Simulation summary

We ran SevenNet-l3i5 (machine-learned potential) on AlGaB4 (Fmm2) and found that its conventional cell volume is 922.4 Å³, its number of atoms in the cell is 96 and its volume per atom is 9.608 Å³.